First-principles data

compound  symmetry  method  result  experiment
barium chromate (BaCrO4)  P2_1/m  PBE  density 4.36 g/cm³; energy above competing phases 37 meV/atom; cohesive energy 5.50 eV/atom  BaCrO4 (hashemite, Pnma): density 4.5 g/cm³
GeNaO6Os  P312  r²SCAN  net magnetic moment 0.0 μB per atom  -
Mg2PtSi  P6_3/mmc  r²SCAN  resistivity at 300 K of a square wire 8 nm wide in r2SCAN 21.8 μΩ cm  -
CrO9SU  P2_1/c  HSE06  calculated band gap 3.8 eV  -